formula  space group  method  result
HfSi2O6  C2/c  a learned potential, quasi-harmonic to first order, at constant pressure, without any electrons' part, on a structure that the potential relaxed and DFT didn't  Cp at 300 K (MLIP) 143.1 J/(mol K)
Ag4S2F3  C2/c  r2SCAN  energy above the convex hull 15 meV per atom; crystal binding energy relative to isolated atoms 3.04 eV/atom; DOS at EF 0.26 per eV per atom; Sommerfeld constant without mass enhancement 5.49 mJ/(mol K²); ρ_calc 6.38 g/cm³